VTe2 (space group R3m), sheet, 1 layer
functional: r2SCAN+D3(BJ)+SOC
largest atomic spin magnetic moment: 1.236 μ_B
maximum absolute local orbital moment: 0.015 μ_B

trigonal Sr3MgFe2O9 (space group P-3m1, no. 164), cell parameters taken from Ba3MgFe2O9
functional: DFT (r2SCAN)
largest atomic spin magnetic moment: 2.551 μ_B

monoclinic GeCu3O4 (space group Pc, no. 7)
functional: hybrid DFT (HSE06)
largest atomic spin magnetic moment: 0.526 μ_B

cubic LaCrF6 (space group Fm-3m, no. 225)
functional: PBEsol+U
largest atomic spin magnetic moment: 2.884 μ_B

Tm2PdPtP2 (space group P-4m2)
functional: hybrid DFT (HSE06)
largest atomic spin magnetic moment: 2.005 μ_B

rhombohedral RbErS2 (space group R-3m, no. 166), +2% axial strain in the [1-100] direction
functional: DFT (PBEsol)
largest atomic spin magnetic moment: 2.750 μ_B
total energy per atom referenced to zero strain: -29.20 meV atom⁻¹
σ (uniaxial, tension positive): 1.355 GPa